Calculated properties

[r2SCAN+rVV10] monoclinic C₁₅H₁₁Br₂MnN₃ in #15: occupation n_1s per H atom = 0.6, occupied H 1s band centre relative to the VBM = -6.83 eV, occupation n_4p per Br atom = 5.7, occupied Br 4p band centre relative to the VBM = -2.09 eV
[DFT-r2SCAN] rhombohedral LaNiCuAl in #160: occupation n_5d per La atom = 2.2, La 5d-band center vs. EF (occupied states) = -2.24 eV, occupation n_4f per La atom = 0.2, La 4f-band center vs. EF (occupied states) = -1.77 eV, occupation n_3d per Ni atom = 8.9, Ni 3d-band center vs. EF (occupied states) = -1.85 eV